formula; space group; system; theory; remark; result
CoAsS(120) on ZnCN2(110); -; -; r2SCAN+rVV10; -; "W_sep 0.61 J/m2; shortest nearest-neighbour distance across the interface 2.01 Å; interfacial dipole shift -0.88 eV"
SrCa2Pd6Pt3; R-3m; -; r²SCAN; -; density of electronic states at εF 0.69 per eV per atom
Be3N2; P63/mmc; +3% biaxial strain in the (0001) plane, other dimensions held; HSE06+BSE; -; "Eb^exc of the direct-exciton ground state 0.322 eV; energy of the first bright exciton 5.527 eV; refractive index n at 589 nm with electron-hole interaction 2.242"
L10 platinum manganese; -; -; PBEsol+DMFT at 600 K with a fixed double counting; -; "share of the density of states projected onto magnetic ions at the poorer gap edge in dynamical mean-field theory (0 if there is no gap or a wide band sets it) 0.00 %; mean persistent Mn moment (DMFT) 3.93 μ_B"
orthorhombic Ga2Se3; Imm2; -; r²SCAN; without LO-TO splitting; maximum zone-center phonon frequency (no LO-TO splitting) 281 1/cm
LaZn3As3; Pnma; point defect H_i; HSE06; -; "ε(1+/0) − Ev 0.44 eV; Ec − ε(1+/0) 0.00 eV"
FeCoIr4; Cmc21; -; r²SCAN; -; "3d-projected local density of states at the Fermi level per eV per iron atom 0.67; 3d-projected local density of states at the Fermi level per eV per cobalt atom 1.11; 5d-projected local density of states at the Fermi level per eV per iridium atom 0.94"
Mg2Hg4Se5S; Cm; -; PBEsol; doubtful: it relaxed to a cell whose proportions differ from the given one's by over 8%; "polycrystalline transverse sound velocity 1.495 km/s; θD^el 166.7 K"
SrZn2Ga2; I4/mmm; -; r²SCAN; -; ρλ product along the least favorable axis 14.0 ×10⁻¹⁶ Ω m²
La3CoAl3Sn2; P-62m; -; r²SCAN; -; "aluminum 3p occupation number per atom 2.1; normalized first moment of the occupied Al 3p projected density of states about EF -2.75 eV; tin 5s occupation number per atom 1.3; normalized first moment of the occupied Sn 5s projected density of states about EF -7.32 eV; tin 5p occupation number per atom 2.8; normalized first moment of the occupied Sn 5p projected density of states about EF -2.04 eV"
V4SiSb2; I4/mcm; -; r²SCAN; The state that began with all its spins parallel has lost its moments, and lies 89 meV per spin above this order in r2SCAN, which is far less than parallel spins do in the model. So its spins don't follow the model, and none of these values can be relied on; "magnetic transition temperature from mean-field theory (MFT) 1300 K; θCW -1670 K; bandwidth of spin-wave excitations 513 meV; maximum magnon propagation speed 160 km/s"
Mg2TiGeO6; Amm2; 2/2 superlattice; HSE06; -; mean atomic volume 9 Å³ per atom